Cd2SnBr6 [C2/m, No. 12], sheet, 2-layer stack; rVV10; cleaving energy 0.25 J m-2
rhombohedral chromium(III) chloride, sheet, layer count 1; rev-vdW-DF2; cleaving energy 0.22 J m-2
Cu2Bi2O2SSe [P4mm, No. 99], sheet, 2-layer stack; r2SCAN+D3(BJ); cleaving energy 2.59 J m-2
HfSe2 (hafnium diselenide) [R-3m, No. 166], sheet, layer count 1; SCAN+rVV10; cleaving energy 0.23 J m-2
SiTe (silicon monotelluride) [Cmc2_1, No. 36], sheet, layer count 1; HSE06+D3; cleaving energy 0.21 J m-2
TiCl2 [R3m], sheet, 3 layers; rVV10; cleaving energy 0.36 J m-2
Y2OBr2 [C2/m, No. 12], sheet, 2-layer stack; rVV10; cleaving energy 0.29 J m-2
NaCN4H3O [Pmma, No. 51], sheet, 2-layer stack; r2SCAN+D3(BJ); cleaving energy 0.96 J m-2
ordered MoSe1.5Te0.5 [Pm, No. 6], sheet, 2-layer stack; r2SCAN+rVV10; cleaving energy 0.35 J m-2
ordered InTe0.5S0.5 [R3m, No. 160], sheet, 3-layer stack; HSE06+D3; cleaving energy 0.20 J m-2
NbCoTe2 [Cmce, No. 64], sheet, layer count 1; r2SCAN+D3(BJ); cleaving energy 0.50 J m-2
AsSeCl [P3m1, No. 156], sheet, 3-layer stack; PET-OMAD-S+D3(BJ) (machine-learned potential); cleaving energy 0.51 J m-2